Crystal & Symmetry & Case & Method & Remark & Result \\
\hline
CdI2-type hafnium diselenide & - & electron transport & r2SCAN + SOC & The undoped crystal's own electrons and holes change the coefficient by 10 μV/K or more up to 10¹⁸ per cm³ at 600 K and up to 10¹⁹ at 900 K, and the second set's often at heavier doping and lower temperature too. Those values hang on the gap, and on giving electrons and holes the same relaxation time. r2SCAN usually makes a gap too narrow. HSE06 gives these bands a gap of 0.96 eV & Seebeck coefficient at 900 K (doping 1e+18 per cm³) -99 μV/K; Seebeck coefficient at 900 K (doping 1e+19 per cm³) -417 μV/K; Seebeck coefficient at 900 K (doping 1e+20 per cm³) -341 μV/K; Seebeck coefficient at 900 K (doping 1e+21 per cm³) -159 μV/K \\
Ag₂Ca₅Sb & No. 140 & - & r2SCAN+rVV10 & - & volume 29.3 Å³ per atom \\
Mo3N2Cl11 & Pca21 & - & r2SCAN+U+rVV10 & - & distance to the next valence band of its spin 0.00 eV; distance to the valence top of the other spin 0.56 eV \\
Ca3SbN & Pm-3m & at 300 K & r2SCAN & - & median free path (heat carriers) 12 nm; median speed (heat carriers) 2.8 km/s; median lifetime (heat carriers) 6.3 ps \\
Ba2MnO3 & C2/c & - & r2SCAN+U & - & vibrational free energy (50 K) 41 meV/atom; vibrational free energy (100 K) 37 meV/atom; vibrational free energy (200 K) 21 meV/atom; vibrational free energy (298 K) -6 meV/atom; vibrational free energy (600 K) -128 meV/atom; vibrational free energy (1000 K) -348 meV/atom \\
AuSbO3 & C2/m & - & r2SCAN & - & states at the Fermi level per eV per atom of its element (Au 5d) 0.075; states at the Fermi level per eV per atom of its element (Sb 5s) 0.014; states at the Fermi level per eV per atom of its element (Sb 5p) 0.001; states at the Fermi level per eV per atom of its element (O 2p) 0.011 \\
chalcopyrite silver gallium selenide & No. 122 & Co substitutional on Ga, in the growth regime where the defect forms most readily & r2SCAN with HSE06 band edges & - & formation energy with Fermi level in mid gap 0.30 eV \\
Rb2Rh(NO3)5·H2O & P-1 & - & r2SCAN & - & elastic constant (C44) 10.6 GPa; elastic constant (C55) 10.8 GPa; elastic constant (C66) 10.4 GPa; elastic constant (C14) 3.5 GPa; elastic constant (C15) -2.9 GPa; elastic constant (C16) -1.8 GPa \\
Ag₅Nb & No. 123 & - & r2SCAN & - & density of states within about 0.2 eV of the Fermi level 0.516 states/eV per atom \\
Ca₂PdSi₃ & No. 69 & - & r2SCAN & - & field gradient Vzz (Pd) 14.6 ×10²¹ V/m²; field gradient's asymmetry (Pd) 0.03; quadrupole coupling size (Pd) 233 MHz; highest NQR line (Pd) 69.9 MHz \\
tetragonal zinc germanium phosphide (100) with a tetragonal zinc germanium arsenide (100) overlayer, fit 3 & - & - & r2SCAN+rVV10 with dielectric-dependent hybrid r2SCAN band edges & not checked against measurements & valence offset (film less substrate) 0.45 eV; conduction offset (film less substrate) -0.45 eV \\
cubic LaCd(110)/c-BN(110) & - & - & r2SCAN+rVV10 & - & shortest distance across 2.44 Å; interface dipole -1.28 eV \\
O₆Sr₂VZr & No. 2 & - & r2SCAN+U shifted to the HSE06 gap & - & calculated onset above band gap 0.25 eV; onset of direct absorption at 10 per μm 2.96 eV; direct absorption at 589 nm 0.00 per μm; efficiency of an ideal solar cell 0.5 μm thick by direct absorption 5.3 % \\
Im-3m W(111) on P21/m PbTi3O7(001) & - & - & r2SCAN+rVV10 & - & shortest distance across 1.99 Å; interface dipole -0.15 eV \\
Ag₂F₆Li₂Zn & No. 12 & - & r2SCAN & - & mean electron mass 0.63 electron masses \\
amorphous HfO₂-Al₂O₃-TiO₂ (molar ratio 75.8:9.9:14.3) & - & - & r2SCAN+rVV10 & a learned potential made the glass & density 7.97 g/cm³ \\
BaInPtSn₂ & No. 44 & biaxially strained by -0.8% in the (001) plane & PET-OMAD-S (machine-learned potential) & - & lowest optical phonon at the zone centre (negative if imaginary) 48.70 cm⁻¹ \\
C₁₂H₁₂Cl₄N₂O₄ & No. 15 & - & r2SCAN+rVV10 & - & electrons per atom (filled shells, N 2p) 3.4; band centre from the valence band top (filled shells, N 2p) -4.63 eV; electrons per atom (filled shells, Cl 3p) 5.0; band centre from the valence band top (filled shells, Cl 3p) -3.03 eV \\
IrO₆Sr₂Zr & No. 12 & - & AM05 & - & density of states within about 0.2 eV of the Fermi level 0.508 states/eV per atom; spin polarisation near the Fermi level -24.95 %; largest spin moment on one atom 0.420 μB \\
RbNaZrCl6 & P-31c & - & r2SCAN+rVV10 & - & field gradient Vzz (Rb) -0.75 ×10²¹ V/m²; field gradient's asymmetry (Rb) 0.00; quadrupole coupling size (Rb) 2.43 MHz; highest NQR line (Rb) 1.21 MHz; field gradient Vzz (Na) 0.19 ×10²¹ V/m²; field gradient's asymmetry (Na) 0.00 \\
orthorhombic calcium scandate (001) with a tetragonal magnesium fluoride (100) overlayer & - & - & r2SCAN+rVV10 with HSE06 band edges & - & valence offset (film less substrate) -3.47 eV; conduction offset (film less substrate) 0.97 eV \\
MgScSe₄Y & No. 74 & - & r2SCAN+rVV10 and r2SCAN & - & strongest infrared line 168 cm-1; strongest infrared line's intensity 454 km/mol; total infrared intensity 2912 km/mol; highest polar longitudinal frequency 312 cm-1 \\
OScSe₂Y & No. 129 & 300 K & r2SCAN & - & lattice thermal conductivity within one 100 nm grain (a) 6.7 W/(m K); lattice thermal conductivity within one 100 nm grain (b) 6.7 W/(m K); lattice thermal conductivity within one 100 nm grain (c) 1.3 W/(m K) \\
V2TiMoS8 & Pmm2 & - & r2SCAN+D3(BJ) & - & bulk modulus 53 GPa \\
Fr2LiPuI6 & Fm-3m & - & r2SCAN+rVV10 & - & net moment 0.00 μB per atom \\
CaSb₂Te₄ & No. 166 & electron transport & r2SCAN + SOC & The undoped crystal's own electrons and holes change the coefficient by 10 μV/K or more up to 10¹⁸ per cm³ at 600 K and up to 10¹⁹ at 900 K, and the second set's often at heavier doping and lower temperature too. Those values hang on the gap, and on giving electrons and holes the same relaxation time. r2SCAN usually makes a gap too narrow. HSE06 gives these bands a gap of 0.53 eV & Seebeck coefficient at 600 K (doping 1e+18 per cm³) -318 μV/K; Seebeck coefficient at 600 K (doping 1e+19 per cm³) -235 μV/K; Seebeck coefficient at 600 K (doping 1e+20 per cm³) -111 μV/K; Seebeck coefficient at 600 K (doping 1e+21 per cm³) -51 μV/K \\
ordered ZnGe₀.₅Si₀.₅N₂ & No. 121 & electron transport & r2SCAN + SOC & - & Seebeck coefficient at 300 K (doping 1e+18 per cm³) -324 μV/K; Seebeck coefficient at 300 K (doping 1e+19 per cm³) -145 μV/K; Seebeck coefficient at 300 K (doping 1e+20 per cm³) -39 μV/K \\
AlFeGa₄ & No. 140 & - & r2SCAN & - & interband ε2 (3 eV) 24; interband ε2 (5 eV) 8.2 \\
P₄Pd₂Ra(211) slab & No. 139 & - & r2SCAN & - & adsorption energy of whole H2S in r2SCAN -0.48 eV \\
Bi₃FO₁₄Se₅ & No. 4 & - & r2SCAN & - & bulk modulus 31 GPa \\
Pd₂PtSe₄ & No. 74 & - & r2SCAN & - & absorption of a small sphere in water (400 to 700 nm) 19 μm²/μm³; absorption of a small sphere in water (700 to 1350 nm) 4.4 μm²/μm³ \\
Sc₆Zn₅ & No. 71 & - & r2SCAN & - & plasma frequency 2.90 eV; rms Fermi velocity 2.70 ×10⁵ m/s; resistivity times mean free path 16.9 ×10⁻¹⁶ Ω m²; lowest plasma frequency 2.81 eV; highest plasma frequency 2.98 eV; resistivity times mean free path along best axis 16.1 ×10⁻¹⁶ Ω m² \\